DFT results

r²SCAN gives tetragonal GaZnIr2 (P4/mmm) a compression modulus of 242 GPa.
r²SCAN predicts that rhombohedral LuBiB2O6 (R-3) has a compression modulus of 144 GPa.
r²SCAN predicts that monoclinic Ag3P11 (Cm) has a compression modulus of 59 GPa.
r²SCAN+rVV10 gives antiperovskite InMn3N a compression modulus of 108 GPa.
r²SCAN gives tetragonal RhRuZrMg (P4mm) a compression modulus of 151 GPa.
r²SCAN gives monoclinic SnPdY2 (P2_1/m) a compression modulus of 77 GPa.
MACE-MPA-0 (machine-learned potential) predicts that rhombohedral FeTi3Hf2 (R-3m) has a compression modulus of 137 GPa.
r²SCAN+rVV10 predicts that tetragonal In2La4N (I4/mmm) has a compression modulus of 56 GPa.
GGA-PBEsol gives tetragonal InCuCd2S4 (I-42m) a compression modulus of 68 GPa.
MACE-MPA-0 (machine-learned potential) gives rhombohedral Al4BN4As (R3m) a compression modulus of 133 GPa.
r²SCAN gives rhombohedral TaCrN2 (R-3m) a compression modulus of 300 GPa.
r²SCAN predicts that trigonal SnY3Mg2 (P-3m1) has a compression modulus of 53 GPa.